Within DFT (LDA), La4 O1 in Pm-3m is found to have a unit cell volume of 134.3 Å³ and a number of formula units Z of 1.

L12 Pd3Sn was studied in rev-vdW-DF2, where its unit cell volume (4 atoms) equals 66.46 Å³.